Computed values

zinc-blende SiGe (F-43m) | r2SCAN meta-GGA | unit cell volume: 171.6 Å³ | number of atoms in the cell: 8
Mg2Ni3GaO8 (R3m, #160) | r2SCAN meta-GGA | unit cell volume (hexagonal axes, 42 atoms): 413.7 Å³
Mg4SiGe3P2As6 (P1) | r2SCAN meta-GGA | unit cell volume: 377.8 Å³ | number of formula units Z: 1 | volume per atom: 23.62 Å³
SrRh2O6 (P-31m, #162) | MACE-MPA-0 (machine-learned potential) | unit cell volume: 129.4 Å³ | number of formula units Z: 1
Mg3RuPd2InPb2 (Amm2) | HSE06 hybrid DFT | unit cell volume: 347.8 Å³ | number of formula units Z: 2
ordered Cd0.25Zn0.5Hg0.25Se (I-4, #82) | HSE06 hybrid DFT | unit cell volume (16 atoms): 415.7 Å³ | volume per atom: 25.98 Å³
LaPd2Ga2 (I4/mmm) | DFT (PBEsol) | unit cell volume: 191.6 Å³ | number of formula units Z: 2
ordered Mg0.4Cd0.4Zn0.2Se (Imm2, #44) | r2SCAN meta-GGA | unit cell volume: 530.4 Å³ | number of atoms in the cell: 20
silver indium disulfide (Pna21, #33) | r2SCAN+rVV10 | unit cell volume (16 atoms): 388.3 Å³
ilmenite-type zinc metagermanate (R-3, #148) | r2SCAN meta-GGA | unit cell volume (hexagonal axes): 297.0 Å³ | number of atoms in the cell: 30 | volume per atom: 9.900 Å³
B2 CoFe | mBEEF | unit cell volume: 22.76 Å³ | number of atoms in the cell: 2 | volume per atom: 11.38 Å³
AuAgMg2 (Fm-3m, #225) | DFT (PBE) | unit cell volume (16 atoms): 291.0 Å³ | volume per atom: 18.19 Å³